Calculated properties

[RPBE] LaMg6Zn4 (11-20) [P-6m2]: adsorption energy of OH by RPBE = -1.78 eV, adsorption energy of Cl by RPBE = -2.31 eV, adsorption energy of Cl less that of OH by RPBE = -0.529 eV